| Crystal | Space group | System | Functional | Remark | Result | experiment |
|---|---|---|---|---|---|---|
| beta-PbF2 | - | - | r2SCAN-L | - | lattice parameter a 5.939 Å | a = 5.931 Å (fluorite) |
| AlVO4 | P63mc, No. 186 | - | r2SCAN | - | max. electronic part of the linear EO coefficient r 2.06 pm/V | - |
| ordered Cd0.75Zn0.25Se0.25Te0.75 | Pmm2, No. 25 | - | PBEsol | without LO-TO splitting | top zone-centre optical mode 184 cm⁻¹ | - |
| Ca10V3O12(PO4)3F2 | P-6, No. 174 | - | r2SCAN shifted to the HSE06 gap | - | direct absorption edge (α = 1 μm⁻¹) 5.54 eV; calculated absorption onset relative to the band gap 0.02 eV; direct absorption edge (α = 10 μm⁻¹) 5.74 eV; direct-transition absorption coefficient α(589 nm) 0.00 per μm; photovoltaic efficiency limit of a 0.5 μm film from direct optical transitions 0.0 % | - |
| amorphous B48Al29P14Si9 oxide | - | - | r2SCAN+rVV10 | a learned potential made the glass | density 2.213 g/cm^3; Young's modulus E 50.576 GPa; average number of nearest neighbors per cation 3.598; mean bond distance 1.553 Å; ΔE_f -2.720 eV/atom | - |
| Sc5InN6 | P2/m, No. 10 | - | TPSS | - | mean atomic volume 12 A^3/atom | - |
| Sr2SnSbP | P21/m | - | r2SCAN + spin-orbit coupling | - | spin-orbit-induced spin splitting in the valence band 0.00 meV; VB spin-splitting coefficient α 0.00 eV Å; spin splitting of the conduction band 0.00 meV; k-linear conduction-band spin-splitting coefficient 0.00 eV Å | - |
| La6PdTe5 | C2/m, No. 12 | - | r2SCAN+rVV10 | - | ρλ along the worst axis 66.6 ×10⁻¹⁶ Ω m² | - |
| Ge23O44(AsO4) | C2, No. 5 | - | r2SCANh | - | density 4.25 g/cm^3 | - |
| Ca2Mg6In3 | P-62m, No. 189 | - | r2SCAN | - | formation energy per atom -0.2 eV/atom | - |
| RbAgSnBi2 | C2/m, No. 12 | - | r2SCAN | - | density 6.84 g/cm^3; formation energy with respect to competing phases 57 meV/atom; cohesive energy 2.45 eV/atom; total density of states (TDOS) at E_F 0.25 per eV per atom | - |
| anti-Ruddlesden-Popper Ba4Sb2O | I4/mmm | holes | HSE06 + spin-orbit coupling | - | Seebeck coefficient α for a doping density of 1e+18/cm³ at room temperature 393 μV/K; Seebeck coefficient α for a doping density of 1e+19/cm³ at room temperature 206 μV/K; Seebeck coefficient α for a doping density of 1e+20/cm³ at room temperature 64 μV/K; Seebeck coefficient α for a doping density of 1e+21/cm³ at room temperature 25 μV/K | - |
| Eu(BF4)2 | C2/m, No. 12 | - | r2SCAN | - | opposite-spin valence band edge below the VBM 6.51 eV; CBM offset between the two spin channels 0.60 eV | - |
| ZrCr2/GaAs(110) metal-semiconductor junction | - | - | r2SCAN with HSE06 band edges | this method failed its lab check | electron injection barrier 0.39 eV; hole injection barrier 0.84 eV | - |
| Sr8Ca | I4/mmm, No. 139 | - | r2SCAN | - | total magnetic moment per atom 0.2 Bohr magnetons per atom | - |
| V3OF11 | P21, No. 4 | - | r2SCAN+U+rVV10 | - | conduction-band effective mass 23.00 m0 | - |
| Mg2Au2Ga | Immm | +3% biaxial strain in the (010) plane | r2SCAN | - | calculated band gap E_g 0.0 eV | - |
| InGe2P | Pmn21, No. 31 | - | r2SCAN+rVV10 | - | min. optical phonon freq. (Γ point) 61 cm⁻¹; frequency of the highest optical mode at the Γ point (LO–TO splitting included) 371 cm⁻¹; reciprocal effective permittivity for polarons (1/ε∞ − 1/ε0) 0.0081 | - |
| Ba3MoN3 | Cmcm, No. 63 | - | PET-OMat-S (machine-learned potential) | - | formation energy per atom -0.7 eV/atom | - |
| MgMnSbO6 | P-31c, No. 163 | - | r2SCAN+U | - | main component V_zz of the EFG tensor at O -5.55 ×10²¹ V/m²; quadrupole asymmetry parameter for oxygen 0.72; O NQCC (absolute value) 3.44 MHz; O NQR frequency ν_NQR (highest line) 0.951 MHz | - |
| CuSc2O | R3m, No. 160 | (0001)-plane biaxial strain: +3% | r2SCAN | - | lowest q = 0 optical phonon frequency ν_opt (minus sign if imaginary) 146.1 cm⁻¹ | - |
| CsMoH2Br8 | P-1 | - | r2SCAN+U+rVV10 | - | site-projected magnetic moment of Mo 1.06 μB | - |
| Zr2Tc2C3 | C2/m | - | PBE0 | - | density 7.85 g/cm^3; formation energy with respect to competing phases 4 meV/atom | - |
| a-SiO2 | - | Tl substituting for Si | HSE06 | this method missed its lab check; a learned potential made the glass; HSE06 spreads holes too much in silica; often inside a band | site-to-site standard deviation of the vertical transition level (-1 → -2) relative to the valence band maximum 0.33 eV | - |
| PdPt4Au2 | Cmmm, No. 65 | - | r2SCAN | - | free-carrier plasma frequency 5.60 eV; rms Fermi velocity ⟨v_F²⟩^(1/2) 4.15 ×10⁵ m/s; λ × ρ_0 8.06 ×10⁻¹⁶ Ω m²; ω_p,min 4.24 eV; Drude plasma energy (maximum over directions) 6.19 eV; ρ × λ (best axis) 6.41 ×10⁻¹⁶ Ω m² | - |
| BaSr2CaSb2O | I4mm, No. 107 | free holes | HSE06 + spin-orbit coupling | - | (S²σ/τ)_max at room temperature 5.3 ×10¹⁰ W/(m K² s); (S²σ/τ)_max at T = 600 K 11 ×10¹⁰ W/(m K² s); (S²σ/τ)_max at T = 900 K 17 ×10¹⁰ W/(m K² s) | - |
| Ba5Ga6O14 | Cmc21, No. 36 | - | r2SCAN | signs depend on the cell's orientation | electronic part of the linear electro-optic coefficient r42 0.08 pm/V; electronic part of the linear electro-optic coefficient r33 -0.04 pm/V; electronic part of the linear electro-optic coefficient r13 -0.03 pm/V; electronic part of the linear electro-optic coefficient r51 -0.03 pm/V; electronic part of the linear electro-optic coefficient r23 0.08 pm/V | - |
| CaIn2Ge | P4/mmm, No. 123 | - | r2SCAN | - | free-carrier plasma frequency 7.90 eV; rms Fermi velocity ⟨v_F²⟩^(1/2) 11.6 ×10⁵ m/s; λ × ρ_0 9.51 ×10⁻¹⁶ Ω m²; ω_p,min 7.58 eV; Drude plasma energy (maximum over directions) 8.50 eV; ρ × λ (best axis) 8.08 ×10⁻¹⁶ Ω m² | - |
| Mg(0001) on MoB(112) (α-MoB structure) | - | - | r2SCAN+rVV10 | - | interface separation energy 2.41 J/m²; metal–substrate work of adhesion W_a (not exceeding 2σ_metal) 1.33 J/m²; contact angle (CA) 0 deg; equilibrium interface separation d_eq 1.91 Å | - |
| ZrPS | P4/nmm, No. 129 | (100) surface, 7.1 Å thick film | r2SCAN+SOC | - | valence band maximum below the vacuum level 4.8 eV | - |
| NiPtZn | Amm2, No. 38 | - | r2SCAN | - | N(E_F) including spin-orbit coupling 0.53 per eV per atom; cohesive energy with SOC 4.04 eV/atom | - |
| KAlH4P4O14 | P-1, No. 2 | - | r2SCAN+rVV10 and r2SCAN | - | vibrational frequency with the highest IR intensity 2701 cm⁻¹; intensity of the strongest IR band 7577 km/mol; total IR intensity 28979 km/mol; maximum polar LO phonon wavenumber 3038 cm⁻¹ | - |